1. Sc3Ru3SiSb2 [P-62m, no. 189]: r2SCAN meta-GGA (remark: metallic, and in good metals electrons carry most of the heat) bulk-to-shear modulus ratio 1.96, longitudinal speed of sound 5.69 km s⁻¹, S-wave velocity V_S 3.14 km s⁻¹, average sound speed v_avg 3.49 km s⁻¹, Debye temp. 400 K, minimum lattice thermal conductivity κ_min 0.98 W/mK
2. Na2Sc2TcO6 (sodium scandium technetium oxide) [C2/m, no. 12]: r2SCAN meta-GGA nearest-neighbour Tc–O distance 2.02 Å, nearest-neighbour Sc–O distance 2.09 Å, nearest-neighbour Na–O distance 2.41 Å
3. AgGaTeSe [I2_12_12_1, no. 24]: r²SCAN+rVV10 ⟨V_Bader⟩(Ag) 23.9 Å^3, ⟨V_Bader⟩(Ga) 16.3 Å^3, ⟨V_Bader⟩(Te) 37.7 Å^3, ⟨V_Bader⟩(Se) 30.9 Å^3
4. As31Se69 glass: r²SCAN+rVV10 (remark: a learned potential made the glass; this method failed its lab check; its conductivities tend to be low) Allen-Feldman thermal conductivity at room temperature 0.149 W/mK, thermal diffusivity D at room temperature 0.111 mm²/s
5. (110)-oriented intermetallic SrAuGa surface [P2_13, no. 198]: r2SCAN meta-GGA surface energy σ 0.85 J m⁻²
6. scheelite-type NaO4I [I41/a]: DFT (PBEsol) computed lowest direct bandgap 1.850 eV
7. intermetallic SrZrIr2Al [I-4m2, no. 119]: r2SCAN meta-GGA nearest-neighbour spacing d(Ir–Ir) 2.61 Å, nearest-neighbour Ir–Al distance 2.64 Å, nearest-neighbour Zr–Ir distance 2.64 Å, nearest-neighbour Sr–Ir distance 3.31 Å
8. FrSnS3 (francium tin sulfide) [P-1, no. 2]: r²SCAN+rVV10 shifted to the HSE06 gap refractive index at 589 nm in a direction 5° from the b axis 2.15, RI at 589 nm (vibration direction 25° from a) 2.37, n (λ = 589 nm, E at 50° to c) 2.45